{"formula": "Y3Ir3Zn", "sg": "#63", "xc": "DFT (r2SCAN)", "shear modulus [GPa]": 36.5, "Young's modulus [GPa]": 99.8, "Poisson ratio": 0.37, "density [g/cm³]": 10.5, "hydrostatic bulk modulus [GPa]": 124, "universal anisotropy index": 0.38}
{"formula": "SrMgP3O2N5", "sg": "#14", "xc": "DFT (r2SCAN)", "highest phonon frequency [cm-1]": 1234, "highest longitudinal phonon frequency at gamma [cm-1]": 1234, "mean phonon frequency [cm-1]": 542, "Debye temperature of the mean phonon frequency [K]": 1040, "widest phonon gap [cm-1]": 57, "zero point energy [meV/atom]": 100.8}
{"formula": "RuPdAl2", "sg": "#123", "xc": "DFT (r2SCAN)", "states at the Fermi level per eV per atom of its element (Ru 4d)": 0.29, "states at the Fermi level per eV per atom of its element (Pd 4d)": 0.10, "states at the Fermi level per eV per atom of its element (Al 3p)": 0.12}
{"formula": "BaMg4Zn4", "sg": "#137", "xc": "DFT (r2SCAN)", "interband ε2 (0.5 eV)": 97, "interband ε2 (0.75 eV)": 57, "interband ε2 (1 eV)": 42, "interband ε2 (1.25 eV)": 32, "interband ε2 (1.5 eV)": 25, "interband ε2 (2 eV)": 19}
{"formula": "SrRu4Sn6", "sg": "#121", "case": "99Ru Mössbauer spectroscopy", "xc": "DFT (r2SCAN)", "isomer shift against Ru metal (Ru) [mm/s]": -0.51, "quadrupole coupling (Ru) [mm/s]": 0.40, "field gradient Vzz (Ru) [×10²¹ V/m²]": 5.19, "field gradient's asymmetry (Ru)": 0.00}
{"formula": "a-Al19.6Mg10.5Si8.2B7.3O28.8N25.6", "xc": "r²SCAN+rVV10", "remark": "a learned potential made the glass", "mean Born charge (Al) [e]": 2.64, "mean Born charge (B) [e]": 1.84, "mean Born charge (Mg) [e]": 2.05, "mean Born charge (N) [e]": -2.19, "mean Born charge (O) [e]": -1.92, "mean Born charge (Si) [e]": 3.05}
{"formula": "CdMgS (75% Cd)/HgCdS (18.75% Hg) heterojunction grown on InP(110)", "xc": "HSE06 with spin–orbit coupling", "electron barrier from the first layer into the second [eV]": -0.500, "hole barrier from the first layer into the second [eV]": -0.268, "calculated first layer's gap [eV]": 2.492, "calculated second layer's gap [eV]": 1.725}
{"formula": "Ca2Pt2Ga (001)", "sg": "#15", "case": "Ca termination above 2 Pt", "xc": "DFT (r2SCAN)", "work function [eV]": 2.49}
{"formula": "RbMgBi", "sg": "#129", "xc": "hybrid DFT (HSE06)", "calculated band gap [eV]": 0.95}
{"formula": "CsSn2Br5", "sg": "I4/mcm", "xc": "r²SCAN+rVV10", "energy above hull [meV/atom]": 0.0, "cohesive energy [eV/atom]": 3.07, "density [g/cm³]": 4.73, "formation energy with spin-orbit coupling [eV/atom]": -1.171}
{"formula": "TlMoH2Br8", "sg": "P-1", "xc": "r²SCAN+U+rVV10", "magnetisation [T]": 0.035}
{"formula": "Ba2Mg6Zn", "sg": "#12", "xc": "DFT (r2SCAN)", "interband ε2 (3 eV)": 6.8, "interband ε2 (5 eV)": 1.7}